Simulation summary

We ran PET-OMAD-S (machine-learned potential) on Ba2ZrTaO6 (Fm-3m) and found that its lowest optical phonon at the zone centre (negative if imaginary) is 101.0 cm⁻¹, its mean linear thermal expansion coefficient at 300 K is 9.071 10⁻⁶/K, its mean Grüneisen parameter at 300 K is 1.919, its heat capacity at constant pressure at 300 K is 210.5 J/(mol K) and its entropy at 298.15 K is 241.4 J/(mol K).

We ran PET-OMAD-S (machine-learned potential) on GaAlAsSb (Pmm2) and found that its lowest optical phonon at the zone centre (negative if imaginary) is 69.44 cm⁻¹, its mean linear thermal expansion coefficient at 300 K is 4.816 10⁻⁶/K, its mean Grüneisen parameter at 300 K is 0.544, its heat capacity at constant pressure at 300 K is 92.40 J/(mol K) and its entropy at 298.15 K is 133.92 J/(mol K).

When Cd$_2$HgSTe$_2$ (Cm, No. 8) is calculated with r2SCAN, the lowest optical phonon at the zone centre (negative if imaginary) is 25.82 cm⁻¹, the mean linear thermal expansion coefficient at 300 K is 4.641 10⁻⁶/K, the mean Grüneisen parameter at 300 K is 0.506, the heat capacity at constant pressure at 300 K is 144.84 J/(mol K) and the entropy at 298.15 K is 280.02 J/(mol K).

We ran PET-OMAD-S (machine-learned potential) on the Nb-Ir-Pb compound NbIrPb (F$\bar{4}$3m, No. 216) and found that its lowest optical phonon at the zone centre (negative if imaginary) is 157.4 cm⁻¹, its mean linear thermal expansion coefficient at 300 K is 4.402 10⁻⁶/K, its mean Grüneisen parameter at 300 K is 1.134, its heat capacity at constant pressure at 300 K is 72.06 J/(mol K) and its entropy at 298.15 K is 113.52 J/(mol K).